DFT results

Mg$_2$Ir$_5$AlSi$_2$ (space group P4/mbm); r2SCAN meta-GGA; CIELAB lightness L*: 78; CIELAB a* (+ red, − green): -1; CIE b*: 10; C* (CIELAB color): 10
Sn$_2$TaO$_6$ (space group P2/c); r2SCAN+rVV10; calculated VBM–CBM gap: 1.17 eV
LiTiPdGa (space group F-43m); r2SCAN meta-GGA; r2SCAN gap without SOC: 0.91 eV
ZrCuGeP (space group P4/nmm); r2SCAN meta-GGA; principal component of the electric field gradient at the phosphorus site: 3.17 ×10²¹ V/m²; asymmetry parameter η of the P EFG tensor: 0.00
Mg$_8$RuCu$_2$ (space group Immm); r2SCAN meta-GGA; ΔE$_f$: -0.01 eV atom⁻¹
Sc6O5 (space group C2/m), (010) surface, 14.1 Å film; HSE06 hybrid DFT (remark: doubtful: it includes the strain energy of another functional's geometry); surface energy σ: 1.40 J m-2
W2MoMn3B4 (space group Amm2); r2SCAN meta-GGA; B 2p orbital occupancy per atom: 2.6; normalized first moment of the occupied B 2p projected density of states about E$_F$: -4.81 eV
Cr$_2$Te$_2$ICl (space group Pmm2); r2SCAN+rVV10; ρ × λ (worst axis): 838 ×10⁻¹⁶ Ω m²; transport spin polarization P$_t$: -1 %
Cd2ZnO3 (space group Imm2), electrons; r2SCAN+SOC (remark: The undoped crystal's own electrons and holes change the coefficient by 10 μV/K or more up to 10¹⁸ per cm³ at 600 K and up to 10¹⁹ at 900 K, and the second set's often at heavier doping and lower temperature too. Those values hang on the gap, and on giving electrons and holes the same relaxation time. r2SCAN usually makes a gap too narrow. HSE06 gives these bands a gap of 1.25 eV); peak relaxation-time-normalized power factor at 300 K: 0.93 ×10¹⁰ W/(m K² s); peak relaxation-time-normalized power factor at 600 K: 2.8 ×10¹⁰ W/(m K² s); peak relaxation-time-normalized power factor at 900 K: 5.9 ×10¹⁰ W/(m K² s)
ZrCoBi (space group F$\bar{4}$3m); r2SCAN meta-GGA; ΔE$_f$: -0.43 eV atom⁻¹
strontium astatide (space group P$\bar{3}$m1), at 300 K; r2SCAN+rVV10; median free path of the heat carriers: 14 nm; median phonon group velocity (heat-carrying modes): 0.99 km/s; median relaxation time of heat-carrying phonons: 13 ps
BaSr$_3$O$_4$ (space group Pm$\bar{3}$m); r2SCAN+D3(BJ)-ATM; atomic volume: 18.2 Å³/atom
Bi$_2$FeTiO$_6$ (space group P1); r2SCAN+U; energy above the convex hull: 39 meV atom⁻¹; ρ$_{calc}$: 7.93 g/cm3; formation energy with SOC: -1.878 eV atom⁻¹
double perovskite tricalcium tungstate; r2SCAN shifted to the HSE06 gap; n(589 nm) at 5° from c: 2.05; refractive index along the b axis at 589 nm: 2.08; n (λ = 589 nm, E nearly ⊥ bc): 2.08
ReAlGe (space group P4/nmm); evGW0@r2SCAN; calculated VBM–CBM gap: 0.34 eV
La$_2$Pt$_5$Ga$_4$ (space group Fmmm); r2SCAN meta-GGA; reflectivity for light of wavelength 450 nm: 40 %; reflectivity for light of wavelength 550 nm: 50 %; reflectivity for light of wavelength 633 nm: 55 %; reflectivity for light of wavelength 650 nm: 55 %